Al0.8Sm0.2O1.09N0.27 deposited on GaN / r²SCAN with hybrid band edges (remark: a learned potential made the glass; 4f levels left out) / hole barrier: 0.387 eV
interface between crystalline Mo3YC4 and ZrO2, with 4.5 O/nm² at the interface / r²SCAN with HSE06 band edges (remark: a learned potential made the glass; doubtful) / hole barrier: 3.855 eV
interface between crystalline TaTiN2 and Al2O3, with 2 O/nm² at the interface / r²SCAN with HSE06 band edges (remark: a learned potential made the glass; doubtful) / hole barrier: 4.368 eV
crystalline Cr on amorphous Al2O3 with 7 O/nm² between them / r²SCAN with HSE06 band edges (remark: a learned potential made the glass; doubtful) / hole barrier: 2.841 eV
interface between largely disordered Zr3Rh and HfSiO4 / r²SCAN with HSE06 band edges (remark: a learned potential made the glass; doubtful) / hole barrier: 4.783 eV
interface between Ir3Sc and HfO2 / r²SCAN with HSE06 band edges (remark: a learned potential made the glass; doubtful) / hole barrier: 3.726 eV
interface between largely disordered Ni3Y and Al2O3, with 7 O/nm² at the interface / r²SCAN with HSE06 band edges (remark: a learned potential made the glass; doubtful) / hole barrier: 4.456 eV
interface between crystalline NbC and ZrO2, with 7 O/nm² at the interface / r²SCAN with HSE06 band edges (remark: a learned potential made the glass; doubtful) / hole barrier: 3.739 eV
amorphous Si0.8Al0.2O0.76N0.76 on GaN / r²SCAN with hybrid band edges (remark: a learned potential made the glass) / hole barrier: 0.177 eV
cubic PbSe(110) with an orthorhombic NiGe(101) overlayer / r²SCAN+rVV10 with HSE06 band edges (remark: this method failed a lab check: a barrier's change between two metals on one substrate) / hole barrier: 0.308 eV
interface between Au3Ir and SiO2 / r²SCAN with HSE06 band edges (remark: a learned potential made the glass; doubtful) / hole barrier: 4.419 eV
Al0.8Si0.2O0.36N0.83 deposited on 4H-SiC / r²SCAN with hybrid band edges (remark: a learned potential made the glass) / hole barrier: 0.73 eV
interface between crystalline Rh3Cd and HfO2, with 4.5 O/nm² at the interface / r²SCAN with HSE06 band edges (remark: a learned potential made the glass; doubtful) / hole barrier: 2.382 eV
interface between crystalline Mo3WC4 and ZrO2, with 7 O/nm² at the interface / r²SCAN with HSE06 band edges (remark: a learned potential made the glass; doubtful) / hole barrier: 3.602 eV
interface between crystalline Pt3Ti and HfO2 / r²SCAN with HSE06 band edges (remark: a learned potential made the glass; doubtful) / hole barrier: 3.433 eV